Sc3Si5 on diamond(111) by r²SCAN -> specific interfacial energy 1.97 J m⁻²
Ni2Ga3 on AlGaAs2(001) by r²SCAN -> specific interfacial energy 1.08 J m⁻²
NbTe2 on SiGe(110) by r²SCAN -> specific interfacial energy 0.98 J m⁻²
K on Si(110) by r²SCAN -> specific interfacial energy 0.73 J m⁻²